{"compound": "LiBiCl4", "space_group": "P21/c, monoclinic", "method": "r2SCAN+rVV10", "formation energy [eV per atom]": -1.49}
{"compound": "CdSeO4", "space_group": "Cmcm, orthorhombic", "method": "r2SCAN", "formation energy [eV per atom]": -0.99, "lab value": "CdSeO4 (phase not stated): formation enthalpy = -151.3 kcal/mol (298 K)"}